Simulation summary

When Mo2SeTe3 [#6] is calculated with r²SCAN+rVV10, the net spin moment is 0.0 μB/atom.
We ran r²SCAN on a (111) slab of Heusler-type Mn3Si (terminated by Mn over Mn and Si and, on the other side, terminated by Mn over Si) and found that its average surface energy of the two slab faces is 1.74 J/m^2 and its average isotropic surface stress (positive = tensile) is -0.2 N/m.
We ran r²SCAN on Al4Co5NiTa2 [#139] and found that its cell volume per atom is 12 Å³/atom.
When As8Cd3Mg [#21] is calculated with PBEsol, the m_e* is 0.22 m0.